Computed values

With r²SCAN+rVV10, we obtain for tetragonal TaO2(100) on cubic ZnAl2O4(111) (remark: this method failed a lab check: work of separation) an ideal work of separation of 1.50 J/m2.
With r²SCAN+rVV10, we obtain for rhombohedral Ni3Se2(10-11) on cubic TiPtSn(110) (remark: this method failed a lab check: work of separation) an ideal work of separation of 1.79 J/m2.
With r²SCAN+rVV10, we obtain for hexagonal HfB2(10-11) on tetragonal TaP(103) an ideal work of separation of 2.82 J/m2, a minimum interfacial distance of 1.96 angstrom and a work function of HfB2 minus that of TaP of -0.59 eV.
Calculations on AgMg(110) deposited on LaAlO3(10−10) (rhombohedral perovskite type) with r²SCAN+rVV10 (remark: this method failed a lab check: a work of adhesion's change between two substrates) yield an ideal work of separation of 0.960 J/m2, an interfacial work of adhesion (bounded above by 2γ of the metal) of 0.963 J/m2 and a Young's contact angle of 96.7 °.
Calculations on cubic Pd16S7(110) on cubic CoSi2(110) with r²SCAN+rVV10 yield an ideal work of separation of 3.09 J/m2 and a minimum interfacial distance of 2.27 angstrom.
With r²SCAN+rVV10, we obtain for orthorhombic WP2(111) on hexagonal Y5Ge3(0001) an ideal work of separation of 2.95 J/m2, a minimum interfacial distance of 2.42 angstrom and a work function of WP2 minus that of Y5Ge3 of 2.27 eV.
Calculations on cubic TaN(100) on monoclinic Ga2Se3(010) with r²SCAN+rVV10 (remark: this method failed a lab check: work of separation) yield an ideal work of separation of 1.27 J/m2.
With r²SCAN+rVV10, we obtain for fcc Ni(111) on hexagonal YCu5(0001) an ideal work of separation of 3.92 J/m2, a minimum interfacial distance of 2.46 angstrom and a work function of Ni minus that of YCu5 of 0.761 eV.
With r²SCAN+rVV10, we obtain for cubic ScNiBi(110) on tetragonal NbO2(100) an ideal work of separation of 1.33 J/m2, a minimum interfacial distance of 2.00 angstrom and an interface dipole (ID) of 0.14 eV.
Calculations on rhombohedral Ni3S2(10-11) on tetragonal MoO2(100) with r²SCAN+rVV10 yield an ideal work of separation of 0.64 J/m2, a minimum interfacial distance of 1.93 angstrom and a work function of Ni3S2 minus that of MoO2 of -1.52 eV.
Calculations on Pnma GdScO3(100) on Pnma GeSe(001) with r²SCAN+rVV10 yield an ideal work of separation of 0.87 J/m2, a minimum interfacial distance of 1.88 angstrom and an interface dipole (ID) of -0.20 eV.
Calculations on cubic LaSn3(100) on cementite-type Cr3C(001) with r²SCAN+rVV10 yield an ideal work of separation of 3.33 J/m2, a minimum interfacial distance of 2.56 angstrom and a work function of LaSn3 minus that of Cr3C of 0.04 eV.
Calculations on tetragonal AlInP2(112) [zincblende (110)] on cubic perovskite RbCaF3(110) with r²SCAN+rVV10 yield an ideal work of separation of 1.01 J/m2, a minimum interfacial distance of 1.75 angstrom and an interface dipole (ID) of 1.01 eV.
Calculations on β-SiB3(110) on cubic BaSnO3(110) with r²SCAN+rVV10 yield an ideal work of separation of 2.71 J/m2, a minimum interfacial distance of 1.39 angstrom and an interface dipole (ID) of -0.0598 eV.
Calculations on monoclinic NbSb2(20-1) on rhombohedral Y2C(0001) with r²SCAN+rVV10 yield an ideal work of separation of 2.59 J/m2, a minimum interfacial distance of 2.96 angstrom and a work function of NbSb2 minus that of Y2C of 0.85 eV.
With r²SCAN+rVV10, we obtain for fluorite-type PtIn2(111) on monoclinic Gd3BiO3(100) (remark: this method failed a lab check: work of separation) an ideal work of separation of 1.12 J/m2.
With r²SCAN+rVV10, we obtain for rhombohedral IrF3(01-12) on rhombohedral MgB9N(0001) an ideal work of separation of 2.55 J/m2, a minimum interfacial distance of 1.46 angstrom and an interface dipole (ID) of 3.03 eV.
Calculations on rhombohedral RbSmS2(11-20) on cubic SrTiO3(100) with r²SCAN+rVV10 yield an ideal work of separation of 0.976 J/m2, a minimum interfacial distance of 2.32 angstrom and an interface dipole (ID) of -0.424 eV.
Calculations on body-centered cubic Nb(110) on tetragonal InGaAs2(112) [zincblende (110)] with r²SCAN+rVV10 (remark: this method failed a lab check: work of separation) yield an ideal work of separation of 2.63 J/m2.
Calculations on P-3m1 Rb2PtC2(10-10) on P-3m1 Ag2BaS2(0001) with r²SCAN+rVV10 yield an ideal work of separation of 0.621 J/m2, a minimum interfacial distance of 2.68 angstrom and an interface dipole (ID) of -2.62 eV.
With r²SCAN+rVV10, we obtain for cubic SrZrO3(110) on cubic MgAl2O4(110) an ideal work of separation of 2.82 J/m2, a minimum interfacial distance of 1.80 angstrom and an interface dipole (ID) of -0.254 eV.
Calculations on Pnnm FeSe2(101) on Pm-3m RbMnF3(100) with r²SCAN+rVV10 yield an ideal work of separation of 0.655 J/m2, a minimum interfacial distance of 2.65 angstrom and an interface dipole (ID) of -0.221 eV.
Calculations on FeB-type TiB(210) on cubic LaPt2(111) with r²SCAN+rVV10 yield an ideal work of separation of 3.09 J/m2, a minimum interfacial distance of 2.10 angstrom and a work function of TiB minus that of LaPt2 of 0.42 eV.
Calculations on rhombohedral Ni3S2(10-11) on cubic VN(100) with r²SCAN+rVV10 yield an ideal work of separation of 1.46 J/m2, a minimum interfacial distance of 2.04 angstrom and a work function of Ni3S2 minus that of VN of 0.866 eV.
Calculations on orthorhombic BaCu2S2(001) on tetragonal BaTiO3(210) with r²SCAN+rVV10 yield an ideal work of separation of 1.55 J/m2, a minimum interfacial distance of 1.95 angstrom and an interface dipole (ID) of 2.41 eV.
Calculations on Pm-3m TiRu(110) on C2/m SrBi2O4(100), fit 2 with r²SCAN+rVV10 (remark: this method failed a lab check: work of separation) yield an ideal work of separation of 1.94 J/m2.
Calculations on Zn(0001) deposited on HfO2(001) (tetragonal zirconia structure) with r²SCAN+rVV10 (remark: this method failed a lab check: a work of adhesion's change between two substrates) yield an ideal work of separation of 0.46 J/m2, an interfacial work of adhesion (bounded above by 2γ of the metal) of 0.46 J/m2 and a Young's contact angle of 102 °.
With r²SCAN+rVV10, we obtain for I4/mmm Sr4P2O(001) on Fd-3m Ge(111) an ideal work of separation of 1.11 J/m2, a minimum interfacial distance of 2.50 angstrom and an interface dipole (ID) of -2.20 eV.
Calculations on orthorhombic Sr3Sn2O7(100) on tetragonal Ba2CaWO6(001) with r²SCAN+rVV10 yield an ideal work of separation of 2.19 J/m2, a minimum interfacial distance of 1.99 angstrom and an interface dipole (ID) of -0.72 eV.
Calculations on rhombohedral Al2O3(0001) on palmierite-type Sr3V2O8(0001) with r²SCAN+rVV10 yield an ideal work of separation of 1.92 J/m2, a minimum interfacial distance of 1.79 angstrom and an interface dipole (ID) of 2.23 eV.
With r²SCAN+rVV10, we obtain for Au(111) deposited on MgWO4(−111) (wolframite type) (remark: this method failed a lab check: a work of adhesion's change between two substrates) an ideal work of separation of 0.50 J/m2, an interfacial work of adhesion (bounded above by 2γ of the metal) of 0.50 J/m2 and a Young's contact angle of 126 °.
With r²SCAN+rVV10, we obtain for tetragonal MnIr(110) on fcc Cu(110) an ideal work of separation of 3.62 J/m2, a minimum interfacial distance of 2.39 angstrom and a work function of MnIr minus that of Cu of 0.34 eV.